formula, space group, system, theory, remark, result
Mg14FeSn, "Amm2, No. 38", -, r²SCAN, -, Fe 3d contribution to N(EF) in states per eV per Fe atom 0.80; Sn 5s contribution to N(EF) in states per eV per Sn atom 0.049; Sn 5p contribution to N(EF) in states per eV per Sn atom 0.38
Na2TlGaSe4, I-42m, -, r2SCAN+rVV10, -, mean atoms-in-molecules (AIM) basin volume for Na 10.3 Å3; mean atoms-in-molecules (AIM) basin volume for Tl 22.8 Å3; mean atoms-in-molecules (AIM) basin volume for Ga 13.6 Å3; mean atoms-in-molecules (AIM) basin volume for Se 34.0 Å3
BaBiCuSe3, "P21/m, No. 11", -, r2SCAN+rVV10, -, average phonon frequency of the Ba atoms 85 cm⁻¹; average phonon frequency of the Bi atoms 75 cm⁻¹; average phonon frequency of the Cu atoms 95 cm⁻¹; average phonon frequency of the Se atoms 125 cm⁻¹
EuMnSbF, "P4/nmm, No. 129", -, r²SCAN, -, Sb 5s orbital occupancy per atom 1.6; normalized first moment of the occupied Sb 5s projected density of states about the VBM -9.98 eV; Sb 5p orbital occupancy per atom 4.1; normalized first moment of the occupied Sb 5p projected density of states about the VBM -2.98 eV; F 2p orbital occupancy per atom 5.5; normalized first moment of the occupied F 2p projected density of states about the VBM -7.17 eV
MgBe2H6, "Ibam, No. 72", -, r²SCAN, -, H 1s orbital occupancy per atom 1.2; normalized first moment of the occupied H 1s projected density of states about the VBM -1.91 eV
antiperovskite Y3AlC, -, -, PBEsol, "doubtful: differences from other cells or methods may come from unequal k-meshes, smearings or other settings", lowest optical-branch frequency at the BZ center (negative for an imaginary mode) 101.7 cm⁻¹
CoNi4Ag3, "Cmmm, No. 65", -, r2SCAN+rVV10, -, net magnetization 0.5 μB/atom
RbCrI3, "C2/c, No. 15", "(110) face, RbI-terminated, with Rb beneath, from the bulk band edges", r2SCAN+U+rVV10, -, CBM depth below vacuum 3.6 eV